r2SCAN+U gives BiMnO₄ (space group I4₁/amd) a theoretical Eg (with SOC) of 0.00 eV.